First-principles data

r²SCAN gives Lu2O3 (space group R-3c) a phonon frequency ω of the mode with the highest Raman intensity of 508 cm^-1, a % of total integrated Raman intensity in the dominant peak of 34, an absolute Raman efficiency of the dominant peak of 68 ×10⁻⁹ per cm per sr, a Raman efficiency (total) of 200 ×10⁻⁹ per cm per sr and a directionally averaged high-frequency permittivity of 3.98. Measurements on Lu2O3 (Ia-3) find an electronic permittivity of 4.
r²SCAN predicts that BiScO3 (space group R3m) has a phonon frequency ω of the mode with the highest Raman intensity of 236 cm^-1, a % of total integrated Raman intensity in the dominant peak of 31, an absolute Raman efficiency of the dominant peak of 500 ×10⁻⁹ per cm per sr, a Raman efficiency (total) of 1600 ×10⁻⁹ per cm per sr and a directionally averaged high-frequency permittivity of 4.79.